Computed values

crystal  space group  case  functional  average Mo nearest-neighbor distance [Å]  average W nearest-neighbor distance [Å]
Ta2MoWN2  #11  superlattice period 2 + 2  r2SCAN  2.189  2.197